When La2ZrAu3Al4 (P-4m2) is calculated with r2SCAN, the interband ε2 (3 eV) is 12 and the interband ε2 (5 eV) is 7.1. We ran HSE06 on Ca2 Mn1 O3 (Immm) and found that its sizes of the largest moments within atomic spheres (Mn) is 4.32 μB. We ran HSE06 on O9 Sr3 Ti2 Zr1 (C2/m) and found that its net magnetic moment is 0.00 μB/atom. We ran r2SCAN on Li2 S4 Sn1 Sr1 (I-42m) and found that its largest Pockels coefficient is 2.31 pm/V, its largest n3r is 23.4 pm/V and its largest n3r over the permittivity along the field is 2.28 pm/V. We ran r²SCAN+rVV10 on Co1 Tb6 Te2(010) surface (Pmc21) (terminated by Tb over Te) (remark: 4f moments left out) and found that its moment within spheres of topmost atoms (Co) is 0.21 μB. We ran r²SCAN+U on Ba2 Fe1 O6 Sn1 (Fm-3m) and found that its wavelength (dip in reflectance) is 600 nm and its reflectance (dip in reflectance) is 2 %. When oxygen-site chlorine in Y2(CO3)3 (yttrium carbonate) (I213) (Wyckoff 12b, (x, y, z) = (0.48, 0, 0.25)) is calculated with HSE06 (remark: further charges may be stable), the transition level above valence band (+1/0) is 4.45 eV, the transition level below conduction band (+1/0) is 3.28 eV, the transition level above valence band (0/-1) is 4.57 eV and the transition level below conduction band (0/-1) is 3.16 eV. When C1 Ca2 Cu1 Ir1 (P4/mmm) is calculated with HSE06, the calculated band gap is 0.00 eV. When Sc3Zr2TiN6 (C2/m) is calculated with r2SCAN, the field gradient Vzz (Zr) is -0.60 ×10²¹ V/m², the field gradient's asymmetry (Zr) is 0.91, the quadrupole coupling size (Zr) is 2.57 MHz, the highest NQR line (Zr) is 0.690 MHz, the field gradient Vzz (Ti) is -0.97 ×10²¹ V/m² and the field gradient's asymmetry (Ti) is 0.49. When Li8SiO6 (octalithium silicate) (P63cm) is calculated with r2SCAN (remark: signs depend on the cell's orientation), the electrons' part of the Pockels coefficient (r33) is 0.44 pm/V, the electrons' part of the Pockels coefficient (r13) is -0.20 pm/V and the electrons' part of the Pockels coefficient (r51) is -0.20 pm/V. We ran r2SCAN on Ge6 Ho2 Pd1 (Amm2) and found that its interband ε2 (0.5 eV) is 63, its interband ε2 (0.75 eV) is 54, its interband ε2 (1 eV) is 44, its interband ε2 (1.25 eV) is 34, its interband ε2 (1.5 eV) is 30 and its interband ε2 (2 eV) is 22. When Ag3F (P21/m) is calculated with r2SCAN, the states at the Fermi level per eV per atom of its element (Ag 4d) is 0.036 and the states at the Fermi level per eV per atom of its element (F 2p) is 0.063. When Bi2Cu2O2TeSe (P4mm) is calculated with r2SCAN, the formation energy is -0.66 eV/atom. We ran r2SCAN on gallium-site indium (site 2 of 3) in Al1 Ga5 Sb6 (Pmm2) (1/10 substitution) and found that its lattice constant a is 4.371 Å, its lattice constant b is 13.11 Å, its lattice constant c is 6.163 Å, its mean distance from the doped site to its 4 nearest neighbours is 2.793 Å and its change in volume per atom is 1.741 %. When Ba10 Bi4 O3 (I4/mmm) is calculated with r²SCAN+rVV10, the mean on site force constant (Ba) is 54 N/m, the mean on site force constant (Bi) is 50 N/m and the mean on site force constant (O) is 54 N/m. We ran r2SCAN on Cr1 S2 Sb1 (R-3m) and found that its interband ε2 (3 eV) is 11 and its interband ε2 (5 eV) is 7.2. When Ir2 Ni1 W1 (I4/mmm) is calculated with r2SCAN, the volume is 13.7 Å³/atom. We ran r²SCAN+U on Fe2NbV3(PO4)6 (P1) and found that its elastic constant (C11) is 221 GPa, its elastic constant (C12) is 97.2 GPa, its elastic constant (C13) is 103 GPa, its elastic constant (C22) is 209 GPa, its elastic constant (C23) is 105 GPa and its elastic constant (C33) is 216 GPa. When Al1 O6 Y3 (Cmc21) (absolute temperature 600 K) is calculated with r2SCAN, the lattice thermal conductivity within one 100 nm grain (a) is 2.3 W/(m K), the lattice thermal conductivity within one 100 nm grain (b) is 1.9 W/(m K) and the lattice thermal conductivity within one 100 nm grain (c) is 2.9 W/(m K). We ran r2SCAN on Hf2 N2 Zr1 (R-3m) and found that its field gradient Vzz (Hf) is -1.96 ×10²¹ V/m², its field gradient's asymmetry (Hf) is 0.00, its quadrupole coupling size (Hf) is 159 MHz, its highest NQR line (Hf) is 34.2 MHz, its field gradient Vzz (Zr) is -0.99 ×10²¹ V/m² and its field gradient's asymmetry (Zr) is 0.00. When copper diffusing interstitially in LaAlO3 (lanthanum aluminate) (rhombohedral, singly positive) is calculated with RPA+ on HSE06's orbitals (remark: this method missed its lab check), the migration barrier (in all three dimensions) is 1.21 eV. We ran r²SCAN + SOC on H5 Mg2 Rh1 (P4/nmm) and found that its r2SCAN gap with the coupling is 0.73 eV. We ran r2SCAN on Ge1 Mn3 N1 (I4/mcm) and found that its unscreened plasma energy of free electrons is 3.31 eV, its least unscreened plasma energy over polarisations is 3.00 eV, its lowest plasmon is 16.11 eV, its sunlight absorbed by an opaque piece is 46 %, its daylight through a 10 nm film is 27 % and its width of hyperbolic range is 0.00 eV. We ran r2SCAN on B2 Ba1 Ge1 O6 (R-3) and found that its formation energy is -2.61 eV/atom. We ran r²SCAN+rVV10 on Br3 Li1 Sn1 (Cmc21) and found that its energy above hull is 44 meV/atom, its cohesive energy is 3.06 eV/atom, its density is 3.88 g/cm³ and its formation energy with spin-orbit coupling is -1.142 eV/atom. When CaBiF5 (C2/c) is calculated with r²SCAN shifted to the HSE06 gap + SOC, the onset of direct absorption at 1 per μm is 4.69 eV, the calculated onset above band gap is 0.00 eV, the onset of direct absorption at 10 per μm is 4.85 eV, the direct absorption at 589 nm is 0.00 per μm and the efficiency of an ideal solar cell 0.5 μm thick by direct absorption is 0.0 %. We ran r2SCAN on Ag4BrF3 (Cmmm) and found that its states at the Fermi level per eV per atom of its element (Ag 4d) is 0.017, its states at the Fermi level per eV per atom of its element (Br 4p) is 0.042 and its states at the Fermi level per eV per atom of its element (F 2p) is 0.005. When Ag1 Cu1 In2 Te4 (I-42m) (-2% (001) biaxial strain) is calculated with PBEsol, the volume is 30.8 Å³/atom. When Au1 Cu1 La10 (I4/mmm) is calculated with r2SCAN, the density of states within about 0.4 eV of the Fermi level is 1.362 states/eV per atom, the highest zone-centre vibration of the computed cell is 104.6 cm⁻¹ and the energy of mixing from La5Au and La5Cu in the P4/mmm structure is 3.307 meV/atom. When Cl6 Fr3 La1 (P42/m) is calculated with r²SCAN+rVV10, the nearest neighbours (La–Cl) is 2.77 Å and the nearest neighbours (Fr–Cl) is 3.47 Å. When Na1 S6 Sr3 Ta1 (R-3c) is calculated with r2SCAN, the mean electron effective mass is 0.88 m_e. When MnAlTe4 (P2/m) is calculated with r²SCAN+rVV10, the nearest neighbours (Mn–Te) is 2.70 Å and the nearest neighbours (Al–Te) is 2.76 Å.